First-principles data

According to r2SCAN, TaPt₁₂Al₃ (P4/mmm, No. 123) has a formation energy relative to the convex hull of 2 meV atom⁻¹, an E_coh of 6.19 eV per atom, a density of states at the Fermi level of 0.45 per eV per atom, an unrenormalised electronic heat capacity coefficient of 17.0 mJ/(mol K²), a crystallographic density D_x of 18.05 g/cm3 and a DFT+SOC formation energy of -0.729 eV per atom.
According to PBEsol+DMFT, TiFe₆Ge₄Si₂ (P6/mmm, No. 191) has a Sommerfeld parameter γ of 160.9 mJ/(mol K²).